Computed values

rubidium potassium scandium bromide (RbKSc2Br8) in R-3 by r2SCAN+rVV10 → ⟨V_Bader⟩(Rb) 32.7 Å3, ⟨V_Bader⟩(K) 22.6 Å3, ⟨V_Bader⟩(Sc) 11.9 Å3, ⟨V_Bader⟩(Br) 44.5 Å3